DFT results

| Compound | Space group | Case | Theory | Remark | Calculated bandgap energy [eV] | measured |
|---|---|---|---|---|---|---|
| Ba2LaInSe5 | Cmc2_1 | - | DFT-HSE06 | - | 1.92 | - |
| antiferroelectric NaCN | Pmmn | - | vdW-DF3-opt1 | - | 5.00 | - |
| TiRhSi | P-62m | - | DFT-r2SCAN | - | 0.00 | - |
| SrCuScSe2S | Cmcm | - | DFT-HSE06 | - | 1.61 | - |
| La5Tl3 | I4/mcm | - | DFT-r2SCAN | - | 0.00 | - |
| La2CoSe | Cmcm | - | r2SCAN+rVV10 | - | 0.00 | - |
| Li4MnPdO6 | C2 | - | DFT-HSE06 | - | 3.41 | - |
| ScNiRuIn | F-43m | - | DFT-HSE06 | - | 0.00 | - |
| ordered Sc0.75In0.25N | I4/mmm | +2% axial strain in the [001] direction | DFT-PBEsol | - | 0.47 | - |
| BiInS2 | P2_1/m | - | DFT-HSE06 | - | 0.20 | - |
| Ga8O5(BO4)(BO3)3 | Cm | - | DFT-HSE06 | - | 4.82 | Ga8O5(BO4)(BO3)3 (C2/m): band gap 4.46 eV (powder, sol-gel synthesis) |
| B2Al2NP3 | P3m1 | +1% uniaxial strain along [11-20], other dimensions held | r2SCAN+D3(BJ) | - | 0.00 | - |
| CsI2 | C2/m | - | PBE0 | - | 3.30 | - |
| KNaPtF6 | P312 | - | DFT-r2SCAN | - | 3.37 | - |
| CsGaS2-mC16 | - | - | DFT-HSE06 | - | 4.33 | - |
| NaMn2Se3 | P-3m1 | - | DFT-HSE06 | - | 0.00 | - |
| Gd5O4(TeO3)2Cl3 | C2/m | - | DFT-HSE06 | - | 4.83 | - |
| Ba2LaZrO6 | C2/m | at 8 GPa | DFT-HSE06 | - | 0.00 | - |
| Cs3Cu2NpBr9 | P-3m1 | - | r2SCAN+U+rVV10 | - | 0.37 | - |
| Sc2SbS5 | P-1 | - | r2SCAN+rVV10 | - | 0.67 | - |
| In3B2As4Sb | Cm | - | DFT-HSE06 | - | 0.59 | - |
| Ce2SiBr2 | R-3m | - | r2SCAN+rVV10 | - | 0.11 | - |
| ordered Sn0.5Ge0.5Se | Pmc2_1 | - | DFT-HSE06 | - | 1.13 | - |
| Sr2GeBr6 | P2_1/c | - | r2SCAN+rVV10 | - | 3.46 | - |
| Rb2NaTmCl6 | Fm-3m | - | DFT-HSE06 | 4f levels left out | 6.56 | - |
| Ba2CdAsP | Cmc21 | - | HSEsol | - | 1.10 | - |
| thallium bismuth sulfide | R-3m | - | r2SCANh | - | 1.12 | band gap 0.4 eV |
| double perovskite Cs2AgAsBr6 | - | - | DFT-HSE06 | - | 1.39 | - |
| TaNb3Co2Si4 | C2 | - | DFT-r2SCAN | - | 0.00 | - |
| SrCd4Se2S3 | Immm | - | DFT-PBEsol | - | 0.25 | - |
| ZnGa2SnO6 | P-3m1 | - | HISS | - | 2.08 | - |
| TiSn2V3(PO4)6 | P1 | - | DFT-HSE06 | - | 1.86 | - |